Calculated properties

At the PET-MAD-S 1.6 (machine-learned potential) level, zirconium vanadium tungsten nitride (ZrV2WN2) (space group I-4m2) shows a polycrystalline transverse sound velocity of 3.527 km/s and a Debye characteristic temperature from elastic data of 514.3 K.
According to PET-OMat-S (machine-learned potential), lanthanum yttrium iron silicide (La2YFe3Si6) (space group C2/m) has a polycrystalline transverse sound velocity of 3.066 km/s and a Debye characteristic temperature from elastic data of 391.2 K.
According to HSE06, potassium sodium gold sulfide (KNa2AuS2) (space group Pnnm) has a polycrystalline transverse sound velocity of 1.462 km/s and a Debye characteristic temperature from elastic data of 159.3 K.
At the EAM (force field) level, CoNiPt2 (space group Pmm2) shows a polycrystalline transverse sound velocity of 1.920 km/s and a Debye characteristic temperature from elastic data of 276.1 K.
According to r2SCAN, calcium copper zinc oxide (CaCu2Zn3O6) (space group P31m) has a polycrystalline transverse sound velocity of 1.741 km/s and a Debye characteristic temperature from elastic data of 254.8 K.
According to PBEsol+D3, Zn4Se3Te (space group Cm) has a polycrystalline transverse sound velocity of 1.991 km/s and a Debye characteristic temperature from elastic data of 234.3 K.
According to r2SCAN, RaBiO2I (space group Cmcm) has a polycrystalline transverse sound velocity of 1.524 km/s and a Debye characteristic temperature from elastic data of 168.7 K.
As measured, LaVO3 (Pnma) has a Debye temperature of 235 K. At the PBEsol level, lanthanum vanadium trioxide (LaVO3) (space group Imma) shows a polycrystalline transverse sound velocity of 2.529 km/s and a Debye characteristic temperature from elastic data of 377.3 K.